PET-OMat-S (machine-learned potential) predicts that Ni2AsPO8 (Imm2) has a unit cell volume of 227.4 Å³, a number of atoms in the cell of 24 and a volume per atom of 9.475 Å³.
SG4 predicts that Hf3Ge2 (P4/mbm) has a unit-cell volume (10 atoms) of 183.3 Å³.
r2SCAN+rVV10 gives RaPbBr4 (P4/mmm) a unit cell volume of 217.7 Å³, a number of atoms in the cell of 6 and a volume per atom of 36.29 Å³.
DFT-r2SCAN predicts that LiMnFe2O4 (I-4m2) has a volume of the conventional unit cell of 152.8 Å³, a number of formula units Z of 2 and a volume per atom of 9.550 Å³.